First-principles data

Ni5PtSn2 (I4/mmm, tetragonal) was studied in r2SCAN meta-GGA (remark: metallic, and in good metals electrons carry most of the heat), where its Pugh's ratio B/G equals 2.22, its longitudinal acoustic velocity equals 5.21 km/s, its shear sound velocity equals 2.77 km/s, its average elastic wave velocity vm equals 3.09 km/s, its Debye characteristic temperature equals 388 K and its κL,min equals 1.1 W/(m K).
Ba2F8La (Immm, orthorhombic) was studied in HSE06 hybrid DFT, where its maximum absolute local magnetic moment on F (atomic-sphere integration) equals 0.39 μB.
Cs2F6GdTl (Fm-3m, cubic) was studied in r2SCAN meta-GGA, where its energy above the hull (EAH) equals 36 meV per atom, its cohesive energy equals 4.56 eV atom⁻¹, its theoretical density equals 5.36 g cm⁻³ and its energy of formation including the spin-orbit interaction equals -3.269 eV atom⁻¹.
Within r2SCAN meta-GGA, Ga9La2Ru3 (Cmcm, orthorhombic) is found to have an average QTAIM atomic volume of La of 20.8 Å3, an average QTAIM atomic volume of Ru of 20.1 Å3 and an average QTAIM atomic volume of Ga of 16.0 Å3.
BrSeTa (C2/m, monoclinic) was studied in r2SCAN+rVV10, where its bare conduction-electron plasma energy Ep equals 1.69 eV, its minimum principal-axis bare plasma energy ħω_p,min equals 0.95 eV, its energy of the lowest-lying plasmon equals 1.56 eV, its spectral width of the transmission window above the plasmon equals 0.00 eV, its solar absorptance at zero transmittance equals 71 % and its luminous transmittance T_lum for a 10 nm thin film equals 66 %.
Ta2Nb2Fe (I4/mmm) was studied in AM05, where its net magnetic moment μ equals 0.10 μB per atom.
Within r2SCAN meta-GGA, Tl-2212 (TBCCO-2212) is found to have a Pugh's ratio B/G of 1.89, a longitudinal acoustic velocity of 4.67 km/s, a shear sound velocity of 2.60 km/s, an average elastic wave velocity vm of 2.90 km/s, a Debye characteristic temperature of 351 K and a κL,min of 0.91 W/(m K). Experimentally, it has a Debye temperature of 254 K (Tl-2212, polycrystal, calorimetric, low-temperature limit, low-temperature specific heat).
Within r2SCAN+rVV10, BiBr6Sc (C2, monoclinic) is found to have a Sc quadrupolar coupling constant CQ (absolute value) of 1.17 MHz and a highest-frequency Sc NQR line of 0.239 MHz.
GaIn2Pd8 (Immm, orthorhombic) was studied in r2SCAN meta-GGA, where its plasma frequency equals 4.83 eV, its square root of the mean-square Fermi velocity equals 6.98 ×10⁵ m/s, its ρλ equals 15.7 ×10⁻¹⁶ Ω m², its lowest Drude plasma frequency equals 4.24 eV, its ωp,max equals 5.31 eV and its ρλ product along the best axis equals 13.8 ×10⁻¹⁶ Ω m².
Within DFT-LDA, CuLuNiZn (R3m, rhombohedral) is found to have an average DOS within approximately ±0.2 eV of the Fermi level of 0.508 states/eV per atom and an average Fermi velocity of 5.710 10⁵ m/s.
Within r2SCAN+rVV10, F7LiSb2 (Pnma, orthorhombic) is found to have a vibrational free energy at 50 K of 48 meV per atom, a vibrational free energy at 100 K of 45 meV per atom, a vibrational free energy at 200 K of 30 meV per atom, a vibrational free energy at 298 K of 7 meV per atom, a vibrational free energy at 600 K of -105 meV per atom and a vibrational free energy at 1000 K of -311 meV per atom.
Within PBEsol with spin–orbit coupling, NbW5 (Cmmm, orthorhombic) is found to have an electrical resistivity at 300 K of 5.0 μΩ-cm.
H4IMoNO6 (Pna21, orthorhombic) was studied in r2SCAN+U, where its energy above the hull (EAH) equals 155 meV per atom, its theoretical density equals 3.80 g cm⁻³ and its energy of formation including the spin-orbit interaction equals -0.971 eV atom⁻¹.
the Fm-3m PbTe(110)/P43212 Cu2S(100) interface was studied in r2SCAN+rVV10, where its work per unit area to separate the interface into two free surfaces equals 0.54 J m-2, its minimum interfacial distance equals 2.59 angstrom and its interface dipole equals -0.86 eV.
Within r2SCAN meta-GGA, TiVP (Pnma) is found to have an absorption cross section per particle volume (C_abs/V) for a small sphere immersed in water, 400 to 700 nm of 13 μm²/μm³ and an absorption cross section per particle volume (C_abs/V) for a small sphere immersed in water, 700 to 1350 nm of 4.5 μm²/μm³.
Within r2SCAN+rVV10, CrS6Ta2 (C2/m, monoclinic) is found to have a bulk elastic modulus of 41 GPa.